Cs2KYAs2 (Ibam) | r2SCAN+rVV10 | 44 component of the elastic stiffness tensor in Voigt notation: 5.2 GPa | 55 component of the elastic stiffness tensor in Voigt notation: 12.1 GPa | 66 component of the elastic stiffness tensor in Voigt notation: 4.2 GPa
Li2LaNpO2Te2 (P4mm) | HSE | calculated electronic band gap: 2.39 eV
La6Ir3Te (P21/m) | r²SCAN | plasma frequency: 1.80 eV | RMS Fermi velocity: 2.42 ×10⁵ m/s | product of electrical resistivity ρ and carrier mean free path λ: 39.7 ×10⁻¹⁶ Ω m² | smallest principal plasma frequency: 1.34 eV | max. plasma freq.: 2.27 eV | ρλ along the most favorable axis: 26.4 ×10⁻¹⁶ Ω m²
zinc-blende beryllium selenide (F-43m) | r2SCAN+rVV10 | volume per atom: 17.1 Å^3/atom
lead protactinium chloride Pb2PaCl8 (C2/m) | r2SCAN+rVV10 | convex hull distance ΔE_hull: 110 meV per atom | cohesion energy: 3.87 eV/atom | density ρ: 4.56 g/cm³ | formation energy per atom including spin-orbit coupling: -1.677 eV/atom
calcium plutonium bromide CaPuBr4 (C2/m) | r2SCAN+rVV10 | μ_0M: 0.35 T | Fermi-level spin polarization: 100 %
Tl2TmInBr6 (R3) | r2SCAN+rVV10 shifted to the HSE06 gap | long-wavelength refractive index: 2.07 | electronic dielectric constant: 4.28 | n(589 nm): 2.16 | optical anisotropy Δn in the long-wavelength limit: 0.063 | Δn(589 nm): 0.064 | Abbe number: 15
barium lanthanum yttrium oxide Ba3La2Y2O9 (R3) | SCAN (remark: doubtful: it includes the strain energy of another functional's geometry) | E_mix (ref. Ba3Y4O9 and Ba3La4O9, both R3): -5.588 meV per atom